DFT results

Compound; Symmetry; Functional; Result
ordered ZnSe0.75Te0.25; Cm; Stillinger-Weber (force field); "unit cell volume 388.8 Å³; number of atoms in the cell 16; volume per atom 24.30 Å³"
Ti3CoNi2Ga3; P-6; r2SCAN meta-GGA; "unit cell volume 122.0 Å³; number of formula units Z 1"
PtPdSe3Te; P21; rev-vdW-DF2; "unit cell volume 273.5 Å³; number of atoms in the cell 12"
LaAu2ZnGe; I-4m2; r2SCAN+SOC; "unit cell volume 208.4 Å³; number of atoms in the cell 10"
chalcopyrite silver gallium telluride; -; DFT (PBEsol); "unit cell volume 479.0 Å³; number of formula units Z 4; volume per atom 29.94 Å³"
C16 Zr2Ni; -; DFT-LDA; "unit cell volume 205.8 Å³; number of formula units Z 4; volume per atom 17.15 Å³"
ferroelectric lithium tantalate; R3c; DFT (PBE); "unit cell volume (hexagonal axes) 325.3 Å³; number of formula units Z 6"
YPdSn; F-43m; r2SCAN+rVV10; unit cell volume (12 atoms) 286.7 Å³
baddeleyite-type TaNO; -; PET-OMat-S (machine-learned potential); unit cell volume (Z = 4) 130.4 Å³
demicheleite-(Cl) (bismuth sulfochloride); Pnma; r2SCANh; "unit cell volume (12 atoms) 325.9 Å³; volume per atom 27.16 Å³"
LiCa2PO; P4/mmm; MACE-MPA-0 (machine-learned potential); unit cell volume (5 atoms) 88.05 Å³
Sr4Hf4Pb4BiAs; P1; DFT (PBE); "unit cell volume 414.9 Å³; number of formula units Z 1; volume per atom 29.64 Å³"
Ir4CuAl3; Pmmm; HSE03; "unit cell volume 105.7 Å³; number of atoms in the cell 8"
TaVSi4; Cm; r2SCAN meta-GGA; unit cell volume (Z = 2) 180.4 Å³
Hf3Nb3CrN7; Cm; SCAN; unit cell volume (Z = 2) 307.5 Å³
zinc metastannate (ZnSnO3); C2/m; SCAN; "unit cell volume 252.6 Å³; number of formula units Z 4"